crystal  system  method  E(ε) − E(0) [meV atom⁻¹]  ⟨σ∥⟩ (tension positive) [GPa]
zinc-blende ZnS  +1.5% biaxial strain in the (001) plane  PET-OMat-S (machine-learned potential)  2.468  1.323